Computed values

When monoclinic AgHg2InTeSe3 in Cm is calculated with LC-ωPBE, the cell volume is 459.5 Å³ and the number of atoms in the cell is 16.

When hexagonal SrMgGa4 in P6/mmm is calculated with SevenNet-0 (machine-learned potential), the cell volume is 132.1 Å³ and the number of atoms in the cell is 6.

We ran r²SCAN on orthorhombic Y2Rh3Si5 in Ibam and found that its conventional cell volume is 652.0 Å³ and its number of formula units Z is 4.

When orthorhombic Mg3Ti2O7 in Cmc2_1 is calculated with rigid-ion Morse (force field), the unit cell volume is 493.0 Å³ and the number of atoms in the cell is 48.

When tetragonal Cs3MnFe2O6 in I-42d is calculated with r2SCAN+U, the unit cell volume is 874.1 Å³ and the number of atoms in the cell is 48.

When cubic Ni3ZnO4 in Pm-3n is calculated with rigid-ion Morse (force field), the conventional cell volume (Z = 2) is 175.7 Å³.

We ran PBEsol on NaMnO2 in P2/c and found that its unit cell volume is 85.04 Å³ and its number of atoms in the cell is 8.

We ran N12 on Sc2WC2 in C2/c and found that its volume of the unit cell (Z = 4) is 268.3 Å³.

We ran MS-PBEl on cubic Ni (nickel) in Pm-3n and found that its volume of the unit cell (8 atoms) is 86.60 Å³ and its volume per atom is 10.83 Å³.

When orthorhombic K2ZnSi in Cmcm is calculated with r²SCAN, the unit cell volume (Z = 4) is 485.8 Å³.

When orthorhombic TaCoSi in Pnma is calculated with PET-OMat-S (machine-learned potential), the cell volume V is 159.9 Å³ and the number of formula units Z is 4.

When BaPbO3 in Imma is calculated with PET-OMat-S (machine-learned potential), the conventional cell volume is 329.9 Å³ and the number of formula units Z is 4.